First-principles data

PET-MAD-S 1.6 (machine-learned potential) predicts that In2Ga3P2As3 in Imm2 has a unit cell volume (20 atoms) of 478.6 Å³ and a volume per atom of 23.93 Å³.

LDA gives AgSnSr2N in P4/mmm, #123 a unit cell volume of 115.8 Å³, a number of formula units Z of 1 and a volume per atom of 23.16 Å³.

r2SCAN+rVV10 predicts that Na3BP2 in R-3c, #167 has a unit cell volume (hexagonal axes) of 798.5 Å³ and a number of formula units Z of 6.

LDA gives SnGeSSe in Pm, #6 a unit cell volume of 360.4 Å³ and a number of atoms in the cell of 16.

rVV10 gives As2TeSeBr2 in Cm, #8 a unit cell volume of 684.3 Å³ and a number of formula units Z of 4.

r²SCAN gives AlIn4P2Sb3 in Cm, #8 a unit cell volume of 596.6 Å³ and a number of formula units Z of 2.

r²SCAN gives Zn4Au3Mg in Immm, #71 a unit cell volume (Z = 2) of 251.7 Å³.

r2SCAN+rVV10 predicts that W7Te6S8 in P-6, #174 has a unit cell volume (21 atoms) of 473.1 Å³.

r²SCAN predicts that PbCl2 in Fm-3m, #225 has a unit cell volume of 343.2 Å³ and a number of formula units Z of 4.

r2SCAN+rVV10 gives ThRhGa in P-62m a unit cell volume (9 atoms) of 180.6 Å³.

r²SCAN predicts that Tb2GeTaN5 in Cmc2_1, #36 has a unit cell volume (36 atoms) of 437.0 Å³.

PBEsol0 predicts that AgBa2LiAs2 in P-6m2, #187 has a unit cell volume of 159.0 Å³ and a number of formula units Z of 1.